Sc2HfAlC (space group P4/mmm) by PBEsol => cell volume V (Z = 1) 87.51 Å³
wurtzite-derived Zn2PN3 by SOGGA => conventional cell volume 248.2 Å³, number of formula units Z 4